GdMoO4F (P21/c); r2SCAN and HSE06; wavenumber of the most intense infrared band 730 cm-1; intensity of the strongest IR band 1284 km/mol; infrared intensity sum 5247 km/mol; ωLO,max 993 cm-1
MnZrO4 (No. 13); r2SCAN+U and HSE06; wavenumber of the most intense infrared band 492 cm-1; intensity of the strongest IR band 1609 km/mol; infrared intensity sum 7719 km/mol; ωLO,max 780 cm-1
Ca(N2H4)2(BH4)2 (No. 12); r2SCAN+rVV10 and r2SCAN; wavenumber of the most intense infrared band 2436 cm-1; intensity of the strongest IR band 905 km/mol; infrared intensity sum 6761 km/mol; ωLO,max 3485 cm-1
MgAl2Te3Se (P1); r2SCAN+rVV10 and r2SCAN; wavenumber of the most intense infrared band 277 cm-1; intensity of the strongest IR band 346 km/mol; infrared intensity sum 2162 km/mol; ωLO,max 364 cm-1
Y4O4S3 (No. 38); r²SCAN; wavenumber of the most intense infrared band 366 cm-1; intensity of the strongest IR band 2189 km/mol; infrared intensity sum 8139 km/mol; ωLO,max 572 cm-1
SrCaNiWO6 (Pc); r2SCAN+U and HSE06; wavenumber of the most intense infrared band 594 cm-1; intensity of the strongest IR band 1239 km/mol; infrared intensity sum 10192 km/mol; ωLO,max 837 cm-1
FePdPt2O6 (No. 65); r2SCAN+U and HSE06; wavenumber of the most intense infrared band 616 cm-1; intensity of the strongest IR band 1442 km/mol; infrared intensity sum 3864 km/mol; ωLO,max 728 cm-1
SrMg3TiN4 (No. 8); r²SCAN; wavenumber of the most intense infrared band 536 cm-1; intensity of the strongest IR band 2445 km/mol; infrared intensity sum 9391 km/mol; ωLO,max 800 cm-1
InSe3 (No. 1); r2SCAN+rVV10 and r2SCAN; wavenumber of the most intense infrared band 175 cm-1; intensity of the strongest IR band 63.3 km/mol; infrared intensity sum 524 km/mol; ωLO,max 239 cm-1
La2SnO5 (No. 62); r²SCAN; wavenumber of the most intense infrared band 291 cm-1; intensity of the strongest IR band 1040 km/mol; infrared intensity sum 6894 km/mol; ωLO,max 660 cm-1
C6H8AgIN2 (No. 2); r2SCAN+rVV10 and r2SCAN; wavenumber of the most intense infrared band 3290 cm-1; intensity of the strongest IR band 636 km/mol; infrared intensity sum 1966 km/mol; ωLO,max 3502 cm-1
NpO2 (Fm-3m); r2SCAN and HSE06; wavenumber of the most intense infrared band 299 cm-1; intensity of the strongest IR band 3053 km/mol; infrared intensity sum 3053 km/mol; ωLO,max 584 cm-1 [measured: zone-centre LO phonon 568 cm⁻¹ (1LO Raman band, Raman spectroscopy)]